Calculated properties

Compound & Space group & Method & Result \\
\hline
Al3NPSb & Cm & r2SCAN meta-GGA & volume of the conventional unit cell (Z = 2) 222.7 Å³; volume per atom 18.56 Å³ \\
Ba3FeO4 & P63/m & HSE06 hybrid DFT & unit cell volume (16 atoms) 315.0 Å³ \\
CsSbO3 & Pm-3m & DFT (PBEsol) & unit cell volume (Z = 1) 70.76 Å³; volume per atom 14.15 Å³ \\
FeW2ReCl12 & P-31m & r2SCAN+U+rVV10 & unit cell volume 392.6 Å³; number of formula units Z 1; volume per atom 24.54 Å³ \\
NiCu5 & C2/m & DFT (PBEsol) & unit cell volume 134.7 Å³; number of formula units Z 2 \\
LiAg3Te2 & P21/c & r2SCAN meta-GGA & volume of the unit cell (24 atoms) 548.2 Å³; volume per atom 22.84 Å³ \\
KLu2NbO6 & P21/c & DFT (PBEsol) & cell volume V 273.6 Å³; number of atoms in the cell 20 \\
SbF3 & Ama2 & revPBE & unit cell volume (16 atoms) 364.2 Å³ \\
Li2AlInSeS3 & P1 & DFT (PBEsol) & volume of the conventional unit cell 173.9 Å³; number of atoms in the cell 8; volume per atom 21.73 Å³ \\
ordered Hf0.75Zr0.25O2 & P-4m2 & DFT-LDA & volume of the conventional unit cell 127.7 Å³; number of atoms in the cell 12 \\
Zr5Pb3Sn & P63/mcm & r2SCAN meta-GGA & cell volume V (18 atoms) 415.1 Å³ \\
HgZnSSe & P3m1 & Stillinger-Weber (force field) & unit cell volume 191.1 Å³; number of formula units Z 2 \\
Ta2NbBi & P4/nmm & r2SCAN+rVV10 & unit-cell volume (Z = 2) 168.6 Å³ \\
Sr2ZnN2 & I4/mmm & DFT (PBEsol) & unit cell volume 186.1 Å³; number of atoms in the cell 10 \\
Ca2ZnCuO4 & Cmmm & r2SCAN meta-GGA & unit cell volume (Z = 2) 191.6 Å³; volume per atom 11.97 Å³ \\
Sc3Ti3Zn7 & R3m & DFT (PBEsol) & cell volume (hexagonal axes) 629.5 Å³; number of formula units Z 3 \\